Simulation summary

crystal, space group, functional, result
Cu2DyGe2, I4/mmm, r2SCAN, size of the Ge NMR quadrupolar coupling C_Q 26.6 MHz; max. NQR freq. (Ge) 4.43 MHz
IrMn4Nb, F-43m, r2SCAN, size of the Mn NMR quadrupolar coupling C_Q 11.0 MHz; max. NQR freq. (Mn) 3.23 MHz